{"formula": "orthorhombic PtHoSi", "sg": "Pnma", "xc": "r2SCAN", "cell volume per atom [Å³/atom]": 18}
{"formula": "orthorhombic Au2AgBa8N", "sg": "Cmmm", "xc": "r2SCAN", "mean Bader effective charge QB of Ba [e]": 0.87, "mean Bader effective charge QB of Ag [e]": -1.72, "mean Bader effective charge QB of Au [e]": -1.67, "mean Bader effective charge QB of N [e]": -1.90}
{"formula": "hexagonal tungsten sulfoselenide", "sg": "P-6m2", "xc": "r2SCAN and r2SCAN+rVV10", "largest electro-optic tensor element rij [pm/V]": 0.24, "maximum n³r [pm/V]": 12.5, "largest n³r divided by the dielectric constant along the field [pm/V]": 0.90}
{"formula": "rock-salt barium telluride", "sg": "Fm-3m", "xc": "r2SCAN", "mean phonon thermal conductivity κph at a temperature of 300 K [W/m-K]": 8.520, "Tr(κL)/3 at 300 K with zero isotopic mass variance [W/m-K]": 8.822}
{"formula": "orthorhombic InRbH2", "sg": "Pnma", "xc": "r2SCAN", "cell volume per atom [Å³/atom]": 22}
{"formula": "tetragonal Cu2CaSr2TlO7", "sg": "P4/mmm", "xc": "r2SCAN", "bare plasma frequency ωpl [eV]": 2.51, "Fermi velocity vF (rms) [×10⁵ m/s]": 4.50, "ρ0λ product [×10⁻¹⁶ Ω m²]": 38.0, "ħω_p,min [eV]": 0.53, "maximum plasma frequency [eV]": 3.05, "product of resistivity and electron mean free path along the most favourable axis [×10⁻¹⁶ Ω m²]": 26.3}
{"formula": "hexagonal Zn3NiTa2", "sg": "P6_3/mmc", "xc": "r2SCAN", "unscreened Drude plasma frequency ħω_p [eV]": 3.19, "lowest principal unscreened plasma frequency [eV]": 3.07, "lowest plasmon energy ħω_pl [eV]": 17.93, "−ε′/ε″ (633 nm)": 0.09, "solar absorptance αs (opaque) [%]": 41, "visible light transmittance of a 10 nm film [%]": 26}
{"formula": "Ba2InSbSe5", "sg": "Cmc21", "case": "interstitial H, in the growth that favours it most", "xc": "r2SCAN+rVV10 with HSE06 band edges", "remark": "By its imaginary polar vibration the perfect crystal would distort at 0 K, and these numbers are for the undistorted form", "formation energy E_f of the defect with charge +1 for a Fermi level at the top of the valence band [eV]": 0.49, "formation energy E_f of the defect with charge -1 for a Fermi level at the top of the valence band [eV]": 2.54}
{"formula": "anatase titanium dioxide", "sg": "I4_1/amd", "case": "Pt(i) center", "xc": "r2SCAN with HSE06 band edges", "remark": "further charges may be stable", "zero-phonon line for electron capture in charge state +5 [eV]": 3.20, "reorganization energy for electron capture by the q = +5 defect [eV]": 0.65, "average phonon energy for electron capture in charge state +5 [meV]": 76, "lower-bound estimate of the Huang–Rhys parameter S for electron trapping in charge state +5": 8.6, "classical CC-diagram barrier to nonradiative electron trapping by a defect of charge +5 [eV]": 2.48, "PL peak position for radiative electron capture by the +5 charge state [eV]": 2.54}
{"formula": "monoclinic C8H6O5Zn", "sg": "C2/c", "xc": "HSE06", "theoretical E_gap [eV]": 4.0}
{"formula": "tetragonal Mg3PN", "sg": "P4/mbm", "case": "hole transport", "xc": "HSE06+SOC", "600 K Seebeck coefficient when doped to 1e+18 carriers per cubic centimeter [μV K⁻¹]": 580, "600 K Seebeck coefficient when doped to 1e+19 carriers per cubic centimeter [μV K⁻¹]": 383, "600 K Seebeck coefficient when doped to 1e+20 carriers per cubic centimeter [μV K⁻¹]": 197, "600 K Seebeck coefficient when doped to 1e+21 carriers per cubic centimeter [μV K⁻¹]": 79}
{"formula": "Ti2MoAu", "sg": "Fm-3m", "case": "(110) surface, 8.9 Å film", "xc": "HISS", "theoretical E_gap [eV]": 0.0}